trigonal N2 P1 U2 (space group P-3m1); r²SCAN; R(450 nm): 45 %; R(550 nm): 43 %; R(633 nm): 36 %; R(650 nm): 35 %
tetragonal Ru4 Sc1 Y3 (space group P4/mmm); r²SCAN; R(450 nm): 36 %; R(550 nm): 43 %; R(633 nm): 43 %; R(650 nm): 43 %
SrIn4Ga3 (space group P4/mmm); r²SCAN; R(450 nm): 69 %; R(550 nm): 66 %; R(633 nm): 64 %; R(650 nm): 64 %
LaAg4ZnAl2 (space group R-3m); r²SCAN; R(450 nm): 51 %; R(550 nm): 60 %; R(633 nm): 59 %; R(650 nm): 62 %
orthorhombic In2 Pd3 Sb1 (space group Cmcm); r²SCAN; R(450 nm): 56 %; R(550 nm): 59 %; R(633 nm): 62 %; R(650 nm): 62 %
hexagonal Ga3 Pd2 Pt1 Sc3 (space group P-62m); r²SCAN; R(450 nm): 45 %; R(550 nm): 59 %; R(633 nm): 56 %; R(650 nm): 55 %
tetragonal Cu1 Fe1 Sc2 (space group P4/mmm); r²SCAN; R(450 nm): 41 %; R(550 nm): 46 %; R(633 nm): 48 %; R(650 nm): 50 %
tetragonal Pd1 Pt14 Ti1 (space group P4/mmm); r²SCAN; R(450 nm): 71 %; R(550 nm): 75 %; R(633 nm): 75 %; R(650 nm): 75 %
orthorhombic Cu1 Ni1 Rh1 S4 (space group Imma); r²SCAN; R(450 nm): 48 %; R(550 nm): 41 %; R(633 nm): 39 %; R(650 nm): 39 %
tetragonal Al2 Sc1 Sn1 (space group I4/mmm); r²SCAN; R(450 nm): 65 %; R(550 nm): 68 %; R(633 nm): 62 %; R(650 nm): 62 %
tetragonal Mn1 Ni1 Si2 Zr1 (space group I-4m2); r²SCAN; R(450 nm): 47 %; R(550 nm): 49 %; R(633 nm): 51 %; R(650 nm): 52 %
tetragonal Al2 Ni3 Pd1 Ti2 (space group P-4m2); r²SCAN; R(450 nm): 49 %; R(550 nm): 47 %; R(633 nm): 44 %; R(650 nm): 44 %
orthorhombic Ca1 Se4 Y3 (space group Cmmm); r²SCAN; R(450 nm): 6 %; R(550 nm): 34 %; R(633 nm): 63 %; R(650 nm): 66 %
BiSc3N2 (space group P63/mmc); r²SCAN; R(450 nm): 36 %; R(550 nm): 53 %; R(633 nm): 57 %; R(650 nm): 59 %
Ag8In2Al (space group C2/m); r²SCAN; R(450 nm): 58 %; R(550 nm): 70 %; R(633 nm): 72 %; R(650 nm): 72 %
monoclinic Ag4 Ga2 Mg1 Zn2 (space group C2/m); r²SCAN; R(450 nm): 78 %; R(550 nm): 75 %; R(633 nm): 76 %; R(650 nm): 76 %
ScRuGa3 (space group Pm-3m); r²SCAN; R(450 nm): 48 %; R(550 nm): 55 %; R(633 nm): 55 %; R(650 nm): 54 %
orthorhombic Pt1 Rh1 Ru1 (space group Pmmn); r²SCAN; R(450 nm): 76 %; R(550 nm): 79 %; R(633 nm): 80 %; R(650 nm): 80 %
tetragonal Au2 Ga1 In1 Sr1 (space group P4/nmm); r²SCAN; R(450 nm): 66 %; R(550 nm): 71 %; R(633 nm): 72 %; R(650 nm): 73 %
monoclinic Ag8 Cu1 (space group C2/m); r²SCAN; R(450 nm): 76 %; R(550 nm): 91 %; R(633 nm): 96 %; R(650 nm): 97 %
orthorhombic B4 Mo1 V1 (space group Immm); r²SCAN; R(450 nm): 53 %; R(550 nm): 67 %; R(633 nm): 74 %; R(650 nm): 75 %
tetragonal Ca1 Rh1 Sc1 (space group P4/nmm); r²SCAN; R(450 nm): 45 %; R(550 nm): 38 %; R(633 nm): 51 %; R(650 nm): 55 %
orthorhombic Ge2 Pd4 Si2 Zr3 (space group Immm); r²SCAN; R(450 nm): 50 %; R(550 nm): 48 %; R(633 nm): 49 %; R(650 nm): 49 %
Ta4Rh5Ga (space group Pmmm); r²SCAN; R(450 nm): 54 %; R(550 nm): 55 %; R(633 nm): 56 %; R(650 nm): 56 %
tetragonal Ca2 Rh1 Ru1 Si2 (space group P-4m2); r²SCAN; R(450 nm): 40 %; R(550 nm): 46 %; R(633 nm): 50 %; R(650 nm): 52 %
monoclinic La6 P1 Se5 (space group C2/m); r2SCAN+rVV10; R(450 nm): 16 %; R(550 nm): 13 %; R(633 nm): 17 %; R(650 nm): 23 %
tetragonal Pt4 Si3 Sn1 Y2 (space group P-4m2); r²SCAN; R(450 nm): 38 %; R(550 nm): 51 %; R(633 nm): 48 %; R(650 nm): 47 %
Sr3N2 (space group R-3); r²SCAN; R(450 nm): 27 %; R(550 nm): 25 %; R(633 nm): 26 %; R(650 nm): 27 %
tetragonal Ag4 Al2 Y1 (space group I4/mmm); r²SCAN; R(450 nm): 58 %; R(550 nm): 54 %; R(633 nm): 54 %; R(650 nm): 55 %
SrCa2Zn2Ga2 (space group R-3m); r²SCAN; R(450 nm): 46 %; R(550 nm): 62 %; R(633 nm): 64 %; R(650 nm): 63 %
tetragonal In2 Ir1 Rh1 (space group P4/mmm); r²SCAN; R(450 nm): 41 %; R(550 nm): 47 %; R(633 nm): 50 %; R(650 nm): 51 %
rhombohedral Al1 Cu2 La1 (space group R-3m); r²SCAN; R(450 nm): 49 %; R(550 nm): 51 %; R(633 nm): 64 %; R(650 nm): 66 %